{"formula": "ScInAl2N4", "sg": "No. 156", "xc": "PET-OMat-S (machine-learned potential)", "volume of the unit cell [Å³]": 103.5, "number of formula units Z": 1}
{"formula": "Ta2TiVSi4", "sg": "No. 25", "xc": "r²SCAN", "unit cell volume (8 atoms) [Å³]": 119.1}
{"formula": "LiScWMo2O8", "sg": "Cmc21", "xc": "HSE06", "unit-cell volume (52 atoms) [Å³]": 573.6}
{"formula": "LaCu4Al6", "sg": "No. 187", "xc": "r²SCAN", "volume of the conventional unit cell [Å³]": 174.0, "number of formula units Z": 1}
{"formula": "α-Ge3N4", "xc": "r²SCAN", "unit-cell volume [Å³]": 347.1, "number of atoms in the cell": 28, "volume per atom [Å³]": 12.40}
{"formula": "PaOBr3", "sg": "No. 12", "xc": "rVV10", "volume of the unit cell (Z = 4) [Å³]": 580.7}
{"formula": "Li2BiSbO6", "sg": "No. 146", "xc": "MACE-MPA-0 (machine-learned potential)", "volume of the conventional unit cell (hexagonal axes, Z = 3) [Å³]": 370.6, "volume per atom [Å³]": 12.35}
{"formula": "γ-TiAl", "sg": "P4/mmm", "xc": "r²SCAN", "cell volume V (Z = 1) [Å³]": 32.11}
{"formula": "PbSeS", "sg": "No. 46", "xc": "r²SCANh", "unit cell volume [Å³]": 305.5, "number of formula units Z": 4}
{"formula": "Pd4S", "sg": "P-421c", "xc": "r²SCAN", "conventional cell volume [Å³]": 149.0, "number of formula units Z": 2}
{"formula": "VNiPt4", "sg": "C2/m", "xc": "r²SCAN", "volume of the conventional unit cell [Å³]": 170.5, "number of formula units Z": 2, "volume per atom [Å³]": 14.21}
{"formula": "Tl3AsS3", "sg": "No. 160", "xc": "GGA-PBEsol", "unit cell volume (hexagonal axes, 21 atoms) [Å³]": 536.4}
{"formula": "YInN2", "sg": "No. 123", "xc": "RPBE", "cell volume V (Z = 1) [Å³]": 57.95}
{"formula": "Zr2MoAu", "sg": "No. 225", "xc": "PET-OMat-S (machine-learned potential)", "unit-cell volume [Å³]": 307.0, "number of atoms in the cell": 16}
{"formula": "Nd3Si2S8Br", "sg": "No. 15", "xc": "HSE06", "unit cell volume [Å³]": 1320, "number of formula units Z": 4}
{"formula": "Hf5ZrN6", "sg": "C2/m", "xc": "GGA-PBEsol", "unit-cell volume [Å³]": 273.7, "number of atoms in the cell": 24, "volume per atom [Å³]": 11.40}